perturbation theory (r2SCAN) run on RuTeSe [P213] finished: electronic contribution to the dielectric constant as entered in AMSET = 16.7
perturbation theory (r2SCAN) run on hexagonal SeZn [P6₂22] finished: electronic contribution to the dielectric constant as entered in AMSET = 8.3
perturbation theory (r2SCAN) run on monoclinic Cu₂HgSSiTe₃ [Cm] finished: electronic contribution to the dielectric constant as entered in AMSET = 12.2
perturbation theory (r2SCAN) run on Ruddlesden-Popper Ba2PbO4 [I4/mmm] finished: electronic contribution to the dielectric constant as entered in AMSET = 4.6
perturbation theory (r2SCAN) run on Hf2ZrN4 [Cmcm] finished: electronic contribution to the dielectric constant as entered in AMSET = 10.7
perturbation theory (r2SCAN) run on tetragonal Al₂AuCuTe₄ [I4̄], temperature: 600, bands: hse06, carriers: electrons, doping: 19 finished: electronic contribution to the dielectric constant as entered in AMSET = 9.4
perturbation theory (r2SCAN) run on rhombohedral Bi₂Ca₃Te₆ [R3̄m] finished: electronic contribution to the dielectric constant as entered in AMSET = 10.9
perturbation theory (r2SCAN) run on rhombohedral ScSe₂Tl [R3̄m], temperature: 900, bands: hse06, carriers: electrons, doping: 19 finished: electronic contribution to the dielectric constant as entered in AMSET = 8.8
perturbation theory (r2SCAN) run on triclinic AgAu₃O₆ [P1], temperature: 900, bands: hse06, carriers: electrons, doping: 19 finished: electronic contribution to the dielectric constant as entered in AMSET = 9.4